Simulation summary

| formula | space group | case | functional | result |
|---|---|---|---|---|
| La2O2(CN2) | P-3m1 | at 300 K | r2SCAN | cubic anharmonic force as a percentage of the harmonic force at classical thermal displacements 16; % of heat-carrying phonon scattering from 4ph processes 23; wave-like tunneling share of κ_L in percent 5 |
| Na6WO6 | R-3 | T/K = 600 | r2SCAN | cubic anharmonic force as a percentage of the harmonic force at classical thermal displacements 28; % of heat-carrying phonon scattering from 4ph processes 14; wave-like tunneling share of κ_L in percent 27 |
| Ba4PtTi2O10 | Cmce | T/K = 600 | r2SCAN | cubic anharmonic force as a percentage of the harmonic force at classical thermal displacements 22; % of heat-carrying phonon scattering from 4ph processes 22; wave-like tunneling share of κ_L in percent 44 |
| SrSO4 (strontium sulfate) | P21/c | T/K = 300 | r2SCAN | cubic anharmonic force as a percentage of the harmonic force at classical thermal displacements 13 |
| InTe2Se | P21/m | T/K = 300 | r²SCAN+rVV10 | cubic anharmonic force as a percentage of the harmonic force at classical thermal displacements 20; % of heat-carrying phonon scattering from 4ph processes 12; wave-like tunneling share of κ_L in percent 8 |
| DyWB4 | Pbam | T/K = 600 | r2SCAN | cubic anharmonic force as a percentage of the harmonic force at classical thermal displacements 16; % of heat-carrying phonon scattering from 4ph processes 4; wave-like tunneling share of κ_L in percent 3 |
| SrB5O7F3 | Cmc21 | T/K = 600 | r2SCAN | cubic anharmonic force as a percentage of the harmonic force at classical thermal displacements 16 |
| Hf2Ru3Sb2 | R3m | T/K = 300 | r2SCAN | cubic anharmonic force as a percentage of the harmonic force at classical thermal displacements 12; % of heat-carrying phonon scattering from 4ph processes 3; wave-like tunneling share of κ_L in percent 1 |
| NdS2 (neodymium disulfide) | P21/c | T/K = 300 | r2SCAN | cubic anharmonic force as a percentage of the harmonic force at classical thermal displacements 16; % of heat-carrying phonon scattering from 4ph processes 5; wave-like tunneling share of κ_L in percent 5 |
| Al3O3(PO4) | R3m | T/K = 600 | r2SCAN | cubic anharmonic force as a percentage of the harmonic force at classical thermal displacements 18; % of heat-carrying phonon scattering from 4ph processes 21; wave-like tunneling share of κ_L in percent 13 |
| AgGaSiS4 | I-4 | T/K = 300 | r2SCAN | cubic anharmonic force as a percentage of the harmonic force at classical thermal displacements 18; % of heat-carrying phonon scattering from 4ph processes 17; wave-like tunneling share of κ_L in percent 4 |
| orthorhombic copper zinc germanium sulfide | - | T/K = 300 | r2SCAN | cubic anharmonic force as a percentage of the harmonic force at classical thermal displacements 21; % of heat-carrying phonon scattering from 4ph processes 13; wave-like tunneling share of κ_L in percent 2 |
| LaSiF7 | P21/c | at 300 K | r2SCAN | cubic anharmonic force as a percentage of the harmonic force at classical thermal displacements 14; % of heat-carrying phonon scattering from 4ph processes 21; wave-like tunneling share of κ_L in percent 24 |
| alpha-cobalt(II) sulfate | - | T/K = 600 | r²SCAN+U | cubic anharmonic force as a percentage of the harmonic force at classical thermal displacements 18; % of heat-carrying phonon scattering from 4ph processes 19; wave-like tunneling share of κ_L in percent 13 |
| Ba3Zn2P4 | C2/m | T/K = 300 | r²SCAN+rVV10 | cubic anharmonic force as a percentage of the harmonic force at classical thermal displacements 21; % of heat-carrying phonon scattering from 4ph processes 6; wave-like tunneling share of κ_L in percent 5 |
| Mn3PtS8 | R-3m | at 600 K | r²SCAN+rVV10 | cubic anharmonic force as a percentage of the harmonic force at classical thermal displacements 23; wave-like tunneling share of κ_L in percent 2 |
| CaMnGe2O6 | C2/c | at 600 K | r²SCAN+U | cubic anharmonic force as a percentage of the harmonic force at classical thermal displacements 23; % of heat-carrying phonon scattering from 4ph processes 17; wave-like tunneling share of κ_L in percent 28 |
| CaY2ZrO6 | R3 | T/K = 300 | r2SCAN | cubic anharmonic force as a percentage of the harmonic force at classical thermal displacements 15; % of heat-carrying phonon scattering from 4ph processes 3; wave-like tunneling share of κ_L in percent 3 |
| KCrP2S7 | C2 | at 300 K | r2SCAN | cubic anharmonic force as a percentage of the harmonic force at classical thermal displacements 17; % of heat-carrying phonon scattering from 4ph processes 25; wave-like tunneling share of κ_L in percent 25 |
| BaMn2O(PO4)2 | C2 | at 300 K | r²SCAN+U | cubic anharmonic force as a percentage of the harmonic force at classical thermal displacements 13; % of heat-carrying phonon scattering from 4ph processes 13; wave-like tunneling share of κ_L in percent 10 |
| Ca3Cu2O5 | Immm | T/K = 300 | r2SCAN | cubic anharmonic force as a percentage of the harmonic force at classical thermal displacements 16; % of heat-carrying phonon scattering from 4ph processes 11; wave-like tunneling share of κ_L in percent 7 |
| Zn2MnS3 | Cc | T/K = 300 | r2SCAN | cubic anharmonic force as a percentage of the harmonic force at classical thermal displacements 21; % of heat-carrying phonon scattering from 4ph processes 22 |
| La2CuAlS5 | Cmc21 | T/K = 600 | r2SCAN | cubic anharmonic force as a percentage of the harmonic force at classical thermal displacements 26; % of heat-carrying phonon scattering from 4ph processes 18; wave-like tunneling share of κ_L in percent 28 |
| Ca2W3O8 | Cm | at 300 K | r²SCAN+U | cubic anharmonic force as a percentage of the harmonic force at classical thermal displacements 13; % of heat-carrying phonon scattering from 4ph processes 3; wave-like tunneling share of κ_L in percent 2 |
| KIn(CO3)2 | R-3 | T/K = 300 | r2SCAN | cubic anharmonic force as a percentage of the harmonic force at classical thermal displacements 14 |
| Na2Fe2OSe2 | I4/mmm | T/K = 300 | r2SCAN | cubic anharmonic force as a percentage of the harmonic force at classical thermal displacements 22; % of heat-carrying phonon scattering from 4ph processes 15; wave-like tunneling share of κ_L in percent 5 |
| Mg4CdTe5 | P3m1 | at 300 K | r²SCAN+rVV10 | cubic anharmonic force as a percentage of the harmonic force at classical thermal displacements 23; % of heat-carrying phonon scattering from 4ph processes 20 |
| GdCrO3 | Pnma | at 300 K | r²SCAN+U | cubic anharmonic force as a percentage of the harmonic force at classical thermal displacements 14; % of heat-carrying phonon scattering from 4ph processes 6; wave-like tunneling share of κ_L in percent 4 |
| Lu6RuO12 | R-3 | T/K = 600 | r2SCAN | cubic anharmonic force as a percentage of the harmonic force at classical thermal displacements 23; % of heat-carrying phonon scattering from 4ph processes 22; wave-like tunneling share of κ_L in percent 33 |
| CaTaAsO6 | P-31c | T/K = 300 | r2SCAN | cubic anharmonic force as a percentage of the harmonic force at classical thermal displacements 13; % of heat-carrying phonon scattering from 4ph processes 5; wave-like tunneling share of κ_L in percent 5 |
| Zn2Sn2As3P | C2 | T/K = 300 | r²SCAN+rVV10 | cubic anharmonic force as a percentage of the harmonic force at classical thermal displacements 18; % of heat-carrying phonon scattering from 4ph processes 10; wave-like tunneling share of κ_L in percent 1 |
| Sm2MnTiO6 | P21/c | T/K = 300 | r²SCAN+U | cubic anharmonic force as a percentage of the harmonic force at classical thermal displacements 15; % of heat-carrying phonon scattering from 4ph processes 9; wave-like tunneling share of κ_L in percent 12 |